Simulation summary

Compound  Symmetry  Method  Result
Sr3BiN  Pm-3m  r2SCAN+rVV10  volume of the unit cell 140.7 Å³; number of formula units Z 1
ZnHfO3  Pnma, orthorhombic  r²SCAN  volume of the unit cell 224.3 Å³; number of formula units Z 4
SeS2  C2, monoclinic  revPBE+D3(BJ)  unit cell volume (6 atoms) 132.4 Å³
half-Heusler LiMgP  F-43m, cubic  r2SCAN+rVV10  unit cell volume 213.4 Å³; number of formula units Z 4
CdMn2Rh3  P4/mmm, tetragonal  PET-OMat-S (machine-learned potential)  unit cell volume 89.12 Å³; number of formula units Z 1
Pt2ZnB  Imma, orthorhombic  HSE  volume of the conventional unit cell (16 atoms) 225.1 Å³
ZrV5  Cmmm  PET-OMat-S (machine-learned potential)  conventional cell volume 180.3 Å³; number of atoms in the cell 12; volume per atom 15.03 Å³
CaFeC  P4/nmm, tetragonal  BEEF-vdW  unit cell volume (Z = 2) 97.55 Å³; volume per atom 16.26 Å³